C₆H₁₀CuLi₂O₁₁ [P-1]
functional: hybrid DFT (HSE06)
calculated energy gap: 4.48 eV

Sn₄GaPd₃Y₂ [P-4m2]
functional: DFT (r2SCAN)
calculated energy gap: 0.00 eV